Calculated properties

r2SCAN predicts that MgCu4As2 (P42/mnm) has an average QTAIM atomic volume of Mg of 6.6 Å^3, an average QTAIM atomic volume of Cu of 12.7 Å^3 and an average QTAIM atomic volume of As of 23.1 Å^3.
r2SCAN predicts that Cu4Sc3 (I4/mmm) has a number of interstitial electrons per formula unit of 0.16.
r2SCAN gives RbAcNb2O7 (P4/mmm) a principal EFG component Vzz at the Rb site of 1.83 ×10²¹ V/m², an asymmetry parameter of the electric field gradient at Rb of 0.00, a Rb quadrupolar coupling constant CQ (absolute value) of 5.90 MHz, a highest nuclear quadrupole resonance frequency of rubidium of 2.95 MHz, a principal EFG component Vzz at the Ac site of 9.69 ×10²¹ V/m² and an asymmetry parameter of the electric field gradient at Ac of 0.00.
r2SCAN+U gives UCu2NaBr8 (P-1) a VBM-referenced center of mass of the occupied Br 4p partial DOS of -2.28 eV.
DD-RSH-CAM gives Rb4AuICl2 (P2/m) a calculated band-gap energy of 4.88 eV.
r2SCAN+rVV10 gives C20S2F14 (C2/m) an E_above_hull of 222 meV atom⁻¹, a cohesion energy of 5.57 eV/atom and a theoretical density of 2.25 g/cm^3.
r2SCAN shifted to the HSE06 gap gives LiAuS (Fddd) a n (E ∥ a, λ = 589 nm) of 2.77, an index of refraction for b-polarized light (589 nm) of 2.81 and a refractive index along the c axis at 589 nm of 2.68.
r2SCAN predicts that Rb2NaO8 (C2/m) has an electronic density of states at the Fermi level N(EF) of 0.32 per eV per atom.
r2SCAN predicts that W2Bi3SbO12 (P1) (remark: signs depend on the cell's orientation) has an electro-optic coefficient r42 of 1.46 pm/V, an electro-optic coefficient r63 of -0.87 pm/V, an electro-optic coefficient r11 of -0.83 pm/V, an electro-optic coefficient r41 of -0.52 pm/V, an electro-optic coefficient r62 of -0.35 pm/V and an electro-optic coefficient r53 of -0.05 pm/V.
r2SCAN+rVV10 gives Hg2PbCl6 (P-1) an average volume per atom of 28.0 Å³ per atom.
r2SCAN gives Ti3CrS6 (R-3) a bulk modulus B0 of 65 GPa.
r2SCAN + spin-orbit coupling gives electrons in Ag2In2SiS6 (Cc) a highest power factor normalised by the relaxation time at room temperature of 2.0 ×10¹⁰ W/(m K² s), a highest power factor normalised by the relaxation time at 600 K of 5.4 ×10¹⁰ W/(m K² s) and a highest power factor normalised by the relaxation time at 900 K of 9.6 ×10¹⁰ W/(m K² s).